Computed values

1. AlPS4 (I-4): r2SCAN meta-GGA shear modulus 18.2 GPa, Young's modulus 44.5 GPa, Poisson ratio 0.22, density 2.26 g/cm³, hydrostatic bulk modulus 25.6 GPa, universal anisotropy index 2.1